ScTa$_{5}$C$_{4}$ (C2/m, no. 12)
functional: r2SCAN
scandium electric field gradient (V$_{zz}$): -0.77 ×10²¹ V/m²
Sc quadrupolar asymmetry parameter η$_{Q}$: 0.57
magnitude of e²qQ/h at the Sc site: 4.11 MHz
highest-frequency Sc NQR line: 0.851 MHz

SrBr2·2H2O (C2/c)
functional: r2SCAN
strontium electric field gradient (V$_{zz}$): 5.76 ×10²¹ V/m²
Sr quadrupolar asymmetry parameter η$_{Q}$: 0.57
magnitude of e²qQ/h at the Sr site: 42.5 MHz
highest-frequency Sr NQR line: 6.89 MHz
oxygen electric field gradient (V$_{zz}$): -13.4 ×10²¹ V/m²
O quadrupolar asymmetry parameter η$_{Q}$: 0.80

SrRh$_{2}$Ge$_{2}$ (I4/mmm, no. 139)
functional: r2SCAN
germanium electric field gradient (V$_{zz}$): 5.73 ×10²¹ V/m²
Ge quadrupolar asymmetry parameter η$_{Q}$: 0.00
magnitude of e²qQ/h at the Ge site: 27.2 MHz
highest-frequency Ge NQR line: 4.53 MHz

Mn$_{3}$Al (Pmmm, no. 47)
functional: r2SCAN
aluminum electric field gradient (V$_{zz}$): -1.40 ×10²¹ V/m²
Al quadrupolar asymmetry parameter η$_{Q}$: 0.21
magnitude of e²qQ/h at the Al site: 4.97 MHz
highest-frequency Al NQR line: 1.48 MHz

Pd$_{9}$Au$_{2}$Sn (P4/mmm, no. 123)
functional: r2SCAN
tin electric field gradient (V$_{zz}$): -3.44 ×10²¹ V/m²
Sn quadrupolar asymmetry parameter η$_{Q}$: 0.00

MgNi$_{2}$Ir (Cmmm, no. 65)
functional: r2SCAN
magnesium electric field gradient (V$_{zz}$): -1.44 ×10²¹ V/m²
Mg quadrupolar asymmetry parameter η$_{Q}$: 0.77
magnitude of e²qQ/h at the Mg site: 6.93 MHz
highest-frequency Mg NQR line: 1.90 MHz
nickel electric field gradient (V$_{zz}$): -2.22 ×10²¹ V/m²
Ni quadrupolar asymmetry parameter η$_{Q}$: 0.07

La$_{5}$Pb$_{3}$Sb (P6$_{3}$/mcm, no. 193)
functional: r2SCAN
lead electric field gradient (V$_{zz}$): 20.9 ×10²¹ V/m²
Pb quadrupolar asymmetry parameter η$_{Q}$: 0.00
antimony electric field gradient (V$_{zz}$): 6.22 ×10²¹ V/m²
Sb quadrupolar asymmetry parameter η$_{Q}$: 0.00
magnitude of e²qQ/h at the Sb site: 81.7 MHz
highest-frequency Sb NQR line: 24.5 MHz

Sc5MgAg4 (P4/mmm)
functional: r2SCAN
magnesium electric field gradient (V$_{zz}$): 0.27 ×10²¹ V/m²
Mg quadrupolar asymmetry parameter η$_{Q}$: 0.00
magnitude of e²qQ/h at the Mg site: 1.29 MHz
highest-frequency Mg NQR line: 0.387 MHz

LuNi (Pnma)
functional: r2SCAN
lutetium electric field gradient (V$_{zz}$): -11.5 ×10²¹ V/m²
Lu quadrupolar asymmetry parameter η$_{Q}$: 0.46
magnitude of e²qQ/h at the Lu site: 970 MHz
highest-frequency Lu NQR line: 203 MHz
nickel electric field gradient (V$_{zz}$): 2.88 ×10²¹ V/m²
Ni quadrupolar asymmetry parameter η$_{Q}$: 0.72

SrMnAl$_{4}$ (Pmma, no. 51)
functional: r2SCAN
strontium electric field gradient (V$_{zz}$): 1.69 ×10²¹ V/m²
Sr quadrupolar asymmetry parameter η$_{Q}$: 0.59
magnitude of e²qQ/h at the Sr site: 12.5 MHz
highest-frequency Sr NQR line: 2.02 MHz
manganese electric field gradient (V$_{zz}$): 2.28 ×10²¹ V/m²
Mn quadrupolar asymmetry parameter η$_{Q}$: 0.94

Rb$_{4}$TlBr$_{6}$ (P4/mnc, no. 128)
functional: r2SCAN+rVV10
rubidium electric field gradient (V$_{zz}$): -1.82 ×10²¹ V/m²
Rb quadrupolar asymmetry parameter η$_{Q}$: 0.27
magnitude of e²qQ/h at the Rb site: 5.87 MHz
highest-frequency Rb NQR line: 2.97 MHz
thallium electric field gradient (V$_{zz}$): -21.8 ×10²¹ V/m²
Tl quadrupolar asymmetry parameter η$_{Q}$: 0.00

CaCePa$_{2}$O$_{8}$ (I$\bar{4}$m2, no. 119)
functional: r2SCAN
calcium electric field gradient (V$_{zz}$): 0.25 ×10²¹ V/m²
Ca quadrupolar asymmetry parameter η$_{Q}$: 0.00
magnitude of e²qQ/h at the Ca site: 0.251 MHz
highest-frequency Ca NQR line: 0.054 MHz
cerium electric field gradient (V$_{zz}$): 3.78 ×10²¹ V/m²
Ce quadrupolar asymmetry parameter η$_{Q}$: 0.00